Calculated properties

cubic CaTiO3 (Pm-3m) | rev-vdW-DF2 | energy of formation -3.30 eV per atom [experimental value: CaTiO3 (Pnma): formation enthalpy = -1660.6 kJ/mol, or -3.4422 eV/atom (298 K)]
La4MgGa (Pm, No. 6) | DFT (r2SCAN) | energy of formation -0.21 eV per atom
BaEr2ZnO5 (Pnma, No. 62) | DFT (r2SCAN) | energy of formation -3.22 eV per atom
Na2ZnSn2S6 (Fdd2, No. 43) | optB88-vdW | energy of formation -0.78 eV per atom
CoNiPd3 (P2_1/m, No. 11) | DFT (r2SCAN) | energy of formation 0.01 eV per atom
Hf5NbC6 (C2/m, No. 12) | DFT (r2SCAN) | energy of formation -1.03 eV per atom
K2TcBr5Cl (I4mm) | r2SCAN+rVV10 | energy of formation -1.34 eV per atom
AgSb4 (P2_1/c, No. 14) | r2SCAN+rVV10 | energy of formation 0.10 eV per atom
FeB-type hafnium monosilicide (Pnma, No. 62) | PET-OMAD-S (machine-learned potential) | energy of formation -0.90 eV per atom [experimental value: formation enthalpy = -34 kcal/mol, or -0.737 eV/atom (298 K, listed as formation energy)]
MgCdSe2 (R-3m, No. 166) | DFT (r2SCAN) | energy of formation -1.04 eV per atom
ZnAl2SiN4 (P-42m) | DFT (r2SCAN) | energy of formation -1.24 eV per atom
Al2B (P-3m1, No. 164) | DFT (LDA) | energy of formation 0.00 eV per atom
LiLu2Te3 (Immm, No. 71) | r2SCAN+rVV10 | energy of formation -1.40 eV per atom
Bi2SbGaTe6 (Pm, No. 6), freestanding sheet, 1 monolayer | rVV10 | energy of formation -0.07 eV per atom
Y2ScGaN4 (Pmmm, No. 47) | DFT-PBEsol | energy of formation -1.34 eV per atom
K4CuCl5 (R3m, No. 160) | vdW-DF-C09 (remark: doubtful: it includes the strain energy of another functional's geometry) | energy of formation -1.68 eV per atom
LiBS2O8 (Pc, No. 7) | DFT (r2SCAN) | energy of formation -1.77 eV per atom
Hf2Ir2Co2InGa (I-4, No. 82) | DFT-PBEsol | energy of formation -0.48 eV per atom
NbRu2Be (Fm-3m, No. 225) | DFT (r2SCAN) | energy of formation -0.34 eV per atom
TaP4S6Cl5 (P-1) | r2SCAN+rVV10 | energy of formation -0.75 eV per atom
MnCu4In (P6_3mc, No. 186) | DFT (r2SCAN) | energy of formation -0.06 eV per atom
RhAu2Zn8 (C2/m, No. 12) | DFT (r2SCAN) | energy of formation -0.20 eV per atom
V2RhCo (P4/mmm, No. 123) | DFT (r2SCAN) | energy of formation -0.20 eV per atom
Mg3Rh2Hg (C2/m, No. 12) | DFT (r2SCAN) | energy of formation -0.41 eV per atom
Cs2AuPS4 (Pbcm) | r2SCAN+rVV10 | energy of formation -0.94 eV per atom
InScN2 (P-3m1, No. 164), P-3m1-type order, 25% pairs of dissimilar atoms | r2SCAN+rVV10 | energy of formation -1.08 eV per atom
Ba3Ga2Ge2 (Immm, No. 71) | PET-MAD-S 1.6 (machine-learned potential) | energy of formation -0.70 eV per atom
WMoRhPt (Pmmm, No. 47) | DFT (LDA) | energy of formation -0.27 eV per atom
molybdenum antimonide (Mo3Sb7) (Im-3m, No. 229) | hybrid DFT (HSE06) | energy of formation -0.05 eV per atom
Y2RuO6 (Pbca, No. 61) | DFT (r2SCAN) | energy of formation -2.61 eV per atom
monoclinic lanthanum phosphate | hybrid DFT (HSE06) | energy of formation -3.19 eV per atom [experimental value: formation enthalpy = -3.3036 eV/atom (monoclinic, 298 K)]
MgSrNF (R3m) | hybrid DFT (HSE06) | energy of formation -1.73 eV per atom